Simulation summary

crystal & symmetry & case & theory & result \\
\hline
BaLa3Ag4 & P4/mmm & - & r2SCAN & mean Bader atomic volume of barium 27.7 Å3; mean Bader atomic volume of lanthanum 25.6 Å3; mean Bader atomic volume of silver 31.9 Å3 \\
LiPbInO₄ & Imma, No. 74 & - & HSE06 & calculated minimum direct band gap 2.68 eV; bandgap calculated with spin–orbit coupling (SOC) 2.68 eV; mass density 6.92 g/cc; energy relative to the most stable decomposition products 5 meV per atom \\
BaB4S7 & Pmn21 & at 300 K & r2SCAN & phonon thermal conductivity (κph) 5.8 W/m·K; lattice thermal conductivity without isotope scattering 6.0 W/m·K; lattice thermal conductivity κL for 100 nm grains 3.4 W/m·K; thermal diffusivity α (lattice only) 3.2 mm²/s; isochoric heat capacity Cv 1.84 MJ/(m³ K); Cv-weighted anharmonic phonon linewidth as % of frequency 0.97 \\
SrPd & Cmcm, No. 63 & - & r2SCAN & rms vibrational amplitude of strontium along a single axis at T = 0 K 0.046 Å; rms vibrational amplitude of palladium along a single axis at T = 0 K 0.046 Å \\
C2H7IN6 & Pna21 & - & r2SCAN+rVV10 & E(VB) − E(VB−1) 0.00 eV \\
La₂Ag₂O₂TeSe & P4mm, No. 99 & - & r2SCAN with HSE06 band edges & p-type limit of EF − EV -0.44 eV; n-type doping limit (E_CBM − EF) 1.17 eV \\
heazlewoodite (Ni₃S₂) & - & - & r2SCAN & resistivity ρa at T = 300 K 18 μΩ cm; electrical resistivity along the c axis at 300 K 19 μΩ cm \\
Na₂SrP₄O₁₂ & P4/nbm, No. 125 & conduction electrons & HSE06 with spin–orbit coupling & maximum power factor divided by relaxation time at 300 K 3.0 ×10¹⁰ W/(m K² s); maximum power factor divided by relaxation time at 600 K 8.2 ×10¹⁰ W/(m K² s); maximum power factor divided by relaxation time at 900 K 16 ×10¹⁰ W/(m K² s) \\
Ru4Al3In9 & P1 & -1.2% biaxial strain in the (001) plane & SevenNet-l3i5 (machine-learned potential) & lowest zone-center optical phonon frequency (negative if imaginary) 31.66 cm-1 \\
Hf₃NiPdPtAlSnSb & Cm, No. 8 & - & r2SCAN & formation enthalpy -0.84 eV atom⁻¹ \\
Ni₅Si₃ & C2/c, No. 15 & - & r2SCAN & ωp 3.56 eV; rms band velocity at the Fermi level 3.36 ×10⁵ m/s; product of resistivity and mean free path 14.1 ×10⁻¹⁶ Ω m²; lowest plasma frequency ωp 3.45 eV; max. plasma freq. 3.64 eV; resistivity × MFP along the best axis 13.5 ×10⁻¹⁶ Ω m² \\
HfPdPtAu & I4̄m2, No. 119 & - & r2SCAN & superconducting critical temperature Tc at μ* = 0.10 0.00 K; superconducting critical temperature Tc at μ* = 0.16 0.00 K \\